## Ba2YGaO5 (space group P21/c)
r2SCAN results
field gradient Vzz (Y): 9.41 ×10²¹ V/m²
field gradient's asymmetry (Y): 0.28
field gradient Vzz (Ga): -3.39 ×10²¹ V/m²
field gradient's asymmetry (Ga): 0.71
quadrupole coupling size (Ga): 14.0 MHz
highest NQR line (Ga): 7.58 MHz

## KNa2P (space group Pmmn)
r²SCAN+rVV10 results
field gradient Vzz (K): -0.87 ×10²¹ V/m²
field gradient's asymmetry (K): 0.50
quadrupole coupling size (K): 1.27 MHz
highest NQR line (K): 0.663 MHz
field gradient Vzz (Na): 2.18 ×10²¹ V/m²
field gradient's asymmetry (Na): 0.13

## TlGaOS (space group Pca21)
r²SCAN+rVV10 results
field gradient Vzz (O): -9.72 ×10²¹ V/m²
field gradient's asymmetry (O): 0.13
quadrupole coupling size (O): 6.02 MHz
highest NQR line (O): 1.80 MHz
field gradient Vzz (S): 9.67 ×10²¹ V/m²
field gradient's asymmetry (S): 0.22

## La3Co4Ga2 (space group C2/m)
r2SCAN results
field gradient Vzz (Ga): 8.70 ×10²¹ V/m²
field gradient's asymmetry (Ga): 0.33
quadrupole coupling size (Ga): 36.0 MHz
highest NQR line (Ga): 18.3 MHz

## ScZrGa4 (space group Imm2)
r2SCAN results
field gradient Vzz (Sc): -1.49 ×10²¹ V/m²
field gradient's asymmetry (Sc): 0.20
quadrupole coupling size (Sc): 7.92 MHz
highest NQR line (Sc): 1.69 MHz
field gradient Vzz (Zr): -3.84 ×10²¹ V/m²
field gradient's asymmetry (Zr): 0.35

## MgPd2Ag2 (space group C2/m)
r2SCAN results
field gradient Vzz (Mg): 0.69 ×10²¹ V/m²
field gradient's asymmetry (Mg): 0.06
quadrupole coupling size (Mg): 3.30 MHz
highest NQR line (Mg): 0.989 MHz
field gradient Vzz (Pd): -2.87 ×10²¹ V/m²
field gradient's asymmetry (Pd): 0.97

## AgAu5Zn4 (space group P4/mmm)
r2SCAN results
field gradient Vzz (Ag): -0.90 ×10²¹ V/m²
field gradient's asymmetry (Ag): 0.00

## BaW3O9 (space group Pmma)
r²SCAN+U results
field gradient Vzz (Ba): 12.9 ×10²¹ V/m²
field gradient's asymmetry (Ba): 0.01
quadrupole coupling size (Ba): 73.6 MHz
highest NQR line (Ba): 36.8 MHz

## LaAg2Au2 (space group I4/mmm)
r2SCAN results
field gradient Vzz (La): 5.05 ×10²¹ V/m²
field gradient's asymmetry (La): 0.00
quadrupole coupling size (La): 25.1 MHz
highest NQR line (La): 5.39 MHz
field gradient Vzz (Ag): -0.78 ×10²¹ V/m²
field gradient's asymmetry (Ag): 0.00

## K2CeI4Cl2 (space group C2/m)
r²SCAN+rVV10 results
field gradient Vzz (K): -1.15 ×10²¹ V/m²
field gradient's asymmetry (K): 0.02
quadrupole coupling size (K): 1.68 MHz
highest NQR line (K): 0.840 MHz
field gradient Vzz (Ce): -11.4 ×10²¹ V/m²
field gradient's asymmetry (Ce): 0.09

## Au5Zn5Al (space group P-1)
r2SCAN results
field gradient Vzz (Al): -2.23 ×10²¹ V/m²
field gradient's asymmetry (Al): 0.60
quadrupole coupling size (Al): 7.90 MHz
highest NQR line (Al): 2.23 MHz

## Ba2Mg2SnSi (space group P4mm)
r2SCAN results
field gradient Vzz (Mg): 0.20 ×10²¹ V/m²
field gradient's asymmetry (Mg): 0.30
quadrupole coupling size (Mg): 0.968 MHz
highest NQR line (Mg): 0.285 MHz
field gradient Vzz (Sn): 4.76 ×10²¹ V/m²
field gradient's asymmetry (Sn): 0.00

## LaNiRuB2 (space group I-4m2)
r2SCAN results
field gradient Vzz (B): 0.88 ×10²¹ V/m²
field gradient's asymmetry (B): 0.88
quadrupole coupling size (B): 0.860 MHz
highest NQR line (B): 0.482 MHz

## MnP-type MoAs
r2SCAN results
field gradient Vzz (Mo): -4.78 ×10²¹ V/m²
field gradient's asymmetry (Mo): 0.61
quadrupole coupling size (Mo): 2.54 MHz
highest NQR line (Mo): 0.718 MHz
field gradient Vzz (As): -6.81 ×10²¹ V/m²
field gradient's asymmetry (As): 0.38

## CrGa2Sb2 (space group Ibam)
r2SCAN results
field gradient Vzz (Cr): -2.58 ×10²¹ V/m²
field gradient's asymmetry (Cr): 0.13
quadrupole coupling size (Cr): 9.35 MHz
highest NQR line (Cr): 4.69 MHz
field gradient Vzz (Ga): -5.67 ×10²¹ V/m²
field gradient's asymmetry (Ga): 0.07

## RbAg2VO4 (space group I-42m)
r2SCAN results
field gradient Vzz (Rb): -1.22 ×10²¹ V/m²
field gradient's asymmetry (Rb): 0.00
quadrupole coupling size (Rb): 3.92 MHz
highest NQR line (Rb): 1.96 MHz
field gradient Vzz (Ag): 11.0 ×10²¹ V/m²
field gradient's asymmetry (Ag): 0.00